Computed values

At the DFT (r2SCAN) level, YCoSi [P4/nmm] shows a g(EF) of 0.45 per eV per atom.

According to r2SCAN+rVV10, C12H12N2O2S2Zn [Fdd2] has an average Bader volume of N of 10.6 Å³, an average Bader volume of H of 6.0 Å³, an average Bader volume of Zn of 13.0 Å³, an average Bader volume of C of 9.7 Å³, an average Bader volume of O of 16.7 Å³ and an average Bader volume of S of 28.0 Å³.

At the r2SCAN+rVV10 level, RbTl2InCl6 [R-3] shows an E_hull of 43 meV/atom, a cohesion energy of 3.15 eV atom⁻¹, a density of 4.37 g/cm^3 and a formation energy E_f calculated with spin–orbit coupling (SOC) of -1.504 eV atom⁻¹.

According to r2SCAN+rVV10, Li2NpBr6 [P-31c] has a formation energy of -1.70 eV atom⁻¹.